## olivine-type Ca2SnS4
r²SCAN+rVV10 results
mean phonon frequency (Ca): 177 cm-1
mean phonon frequency (Sn): 148 cm-1
mean phonon frequency (S): 226 cm-1

## Pd8In2Ge [Immm, no. 71]
r2SCAN meta-GGA results
plasma frequency: 4.86 eV
rms Fermi velocity: 6.46 ×10⁵ m/s
resistivity times mean free path: 14.6 ×10⁻¹⁶ Ω m²
lowest plasma frequency: 4.11 eV
highest plasma frequency: 5.34 eV
resistivity times mean free path along best axis: 12.7 ×10⁻¹⁶ Ω m²